Sm3OsO7 [Cmcm, orthorhombic] by r²SCAN → formation energy -3.0 eV per atom
K3Na2RhF9 [C2/m] by r²SCAN shifted to the HSE06 gap → refractive index n (λ → ∞) 1.53, high-frequency dielectric constant 2.34, optical constant n at 589 nm 1.55, birefringence in the long-wavelength limit 0.086, birefringence value (Δn) at λ = 589 nm 0.146, optical absorption edge at 1 μm⁻¹ (direct transitions only) 1.69 eV
PaPtBe [P63/mmc, hexagonal] by r²SCAN → ωp 3.50 eV, rms Fermi velocity ⟨v_F²⟩^(1/2) 3.34 ×10⁵ m/s, interconnect figure of merit ρλ 14.2 ×10⁻¹⁶ Ω m², minimum plasma frequency 2.34 eV, largest principal plasma frequency 5.08 eV, ρ × λ (best axis) 7.01 ×10⁻¹⁶ Ω m²
RhPb2/ZnO (0001) contact by r²SCAN with HSE06 band edges (remark: this method failed its lab check) → ΦBn -0.55 eV, ΦBp 3.05 eV
YNiAl2 [Cmmm, orthorhombic] by r²SCAN → distance between the nearest nickel and aluminum atoms 2.36 Å, distance between the nearest yttrium and aluminum atoms 3.12 Å
VRuNi2 [P4/mmm] by r²SCAN → near-Fermi-level density of states (DOS, window half-width ≈ 0.2 eV) 0.917 states/eV per atom, Fermi velocity averaged over the Fermi surface 2.358 10⁵ m/s
Ta6Nb2Au [C2/m, monoclinic] by r²SCAN → ε″ (interband, 0.5 eV) 132, ε″ (interband, 0.75 eV) 92, ε″ (interband, 1 eV) 66, ε″ (interband, 1.25 eV) 49, ε″ (interband, 1.5 eV) 40, ε″ (interband, 2 eV) 24
Ta2VS6 [Cm, monoclinic] by r²SCAN → TCW -120 K